Calculated properties

When holes in rhombohedral LiYS₂ (R-3m) is calculated with r2SCAN+SOC, the Seebeck coefficient S at T = 600 K and doping concentration 1e+18 cm⁻³ is 650 μV/K, the Seebeck coefficient S at T = 600 K and doping concentration 1e+19 cm⁻³ is 452 μV/K, the Seebeck coefficient S at T = 600 K and doping concentration 1e+20 cm⁻³ is 256 μV/K and the Seebeck coefficient S at T = 600 K and doping concentration 1e+21 cm⁻³ is 106 μV/K.

We ran DFT-LDA on a (11-20)-oriented surface of hexagonal MnPtGe (P-6m2) (slab thickness = 10.6 Å) and found that its workfunction is 4.97 eV.

We ran optB88-vdW on rhombohedral MgLaPd₂ (R-3m) and found that its density of electronic states g(E) within roughly 0.2 eV on either side of the Fermi level is 0.454 states/eV per atom and its Fermi-surface average of v_F is 5.165 10⁵ m/s.

We ran r2SCAN+rVV10 and r2SCAN on trigonal InSnAsSe (P3m1) (remark: signs depend on the cell's orientation) and found that its piezoelectric strain coefficient d15 is -1.2 pC/N, its piezoelectric strain coefficient d22 is 0.9 pC/N, its piezoelectric strain coefficient d31 is 2.6 pC/N and its piezoelectric strain coefficient d33 is -6.8 pC/N.